Calculated properties

crystal; space group; case; functional; remark; surface energy [J/m2]
Ga2SbS4; I4/m, #87; (100)-oriented surface, 10.8-Å-thick slab; DFT-r2SCAN; -; 0.21
scheelite-type BaWO4; -; (001)-oriented surface; DFT-r2SCAN; -; 0.45
Pt4AlGe2Si; P2_1, #4; (10-1)-oriented surface; DFT-r2SCAN; -; 1.24
TiVN2; I4_1/amd, #141; (105)-oriented surface; DFT-r2SCAN; -; 2.07
VIrBe4; F-43m, #216; (311)-oriented surface; DFT-PBEsol; -; 3.01
CaCr4C4; I4/m, #87; (100)-oriented surface; DFT-r2SCAN; -; 1.82
TiV2Ru; F-43m, #216; (110)-oriented surface, 8.5-Å-thick slab; DFT-PBEsol; -; 2.70
orthorhombic LiMgN; -; (301)-oriented surface; DFT-r2SCAN; may be polar; 1.21
VMo4; C2/m, #12; (100)-oriented surface, 12.6-Å-thick slab; DFT-PBEsol; -; 3.22
CaCo5P3; Cmcm, #63; (001)-oriented surface; DFT-r2SCAN; -; 1.71
CsAlSe2; C2/c, #15; (110)-oriented surface; r2SCAN+rVV10; -; 0.42
K2PbSnBr2Cl4; P2_1/c, #14; (11-2)-oriented surface; r2SCAN+rVV10; perhaps lowered by a distortion; 0.21
BaMnO2; I-42d, #122; (103)-oriented surface; DFT-r2SCAN; may be polar; 0.68
NbW2Mo4; I4mm, #107; (100)-oriented surface, 7.9-Å-thick slab; vdW-DF3-opt2; doubtful: it includes the strain energy of another functional's geometry; 3.80
MnPt; Pnma, #62; (210)-oriented surface; DFT-r2SCAN; -; 1.60
Ga2SiSe; Pna2_1, #33; (210)-oriented surface; DFT-r2SCAN; -; 0.66